Simulation summary

* InGaSn in Fmmm, no. 69: r²SCAN nearest neighbours (Ga–Ga) 2.74 Å, nearest neighbours (In–Ga) 3.02 Å, nearest neighbours (Sn–Sn) 3.13 Å